HgTe2Zn (P63mc, hexagonal)
functional: WC
conventional cell volume: 248.9 Å³
number of formula units Z: 2

SiTaZn2 (P4/mmm, tetragonal)
functional: r²SCAN+D3(BJ)-ATM
conventional cell volume (4 atoms): 57.24 Å³

CaMnP2Zn (P21/c, monoclinic)
functional: r²SCAN
conventional cell volume: 384.0 Å³
number of atoms in the cell: 20
volume per atom: 19.20 Å³

BiFeO3 (Cc, monoclinic)
functional: r²SCAN+U
conventional cell volume: 543.2 Å³
number of atoms in the cell: 40
volume per atom: 13.58 Å³

K2NaLaF6 (P4/mbm)
functional: HSE
conventional cell volume (Z = 2): 375.6 Å³
volume per atom: 18.78 Å³

InNiPdSn (P4mm, tetragonal)
functional: GGA-PBEsol
conventional cell volume: 69.01 Å³
number of atoms in the cell: 4

WAlO4 (I41/a)
functional: CHGNet 0.3.0 (machine-learned potential)
conventional cell volume (Z = 8): 515.8 Å³

AuNa2 (I4/mmm, tetragonal)
functional: r²SCAN+rVV10
conventional cell volume (Z = 2): 137.0 Å³

Cu2IrZn8 (Immm, orthorhombic)
functional: r²SCAN
conventional cell volume: 300.5 Å³
number of formula units Z: 2

Hf4ZrTiN6 (C2/m)
functional: WC
conventional cell volume (Z = 2): 270.1 Å³
volume per atom: 11.25 Å³

Fe3VO6 (P1)
functional: r²SCAN+U
conventional cell volume: 111.1 Å³
number of formula units Z: 1
volume per atom: 11.11 Å³

NaPSr (P-62m, hexagonal)
functional: PET-MAD-S 1.6 (machine-learned potential)
conventional cell volume: 227.6 Å³
number of atoms in the cell: 9
volume per atom: 25.28 Å³

LuSe5 (Cmcm, orthorhombic)
functional: r²SCAN+D3(BJ)
conventional cell volume (Z = 4): 641.9 Å³

AlCu2S4Tl (I-4, tetragonal)
functional: SevenNet-l3i5 (machine-learned potential)
conventional cell volume (Z = 2): 331.6 Å³
volume per atom: 20.72 Å³

Cu2LiO3 (Pmmn, orthorhombic)
functional: r²SCAN
conventional cell volume: 115.8 Å³
number of atoms in the cell: 12

B5GaN5P (P3m1, trigonal)
functional: r²SCAN+D3(BJ)
conventional cell volume: 120.5 Å³
number of atoms in the cell: 12
volume per atom: 10.05 Å³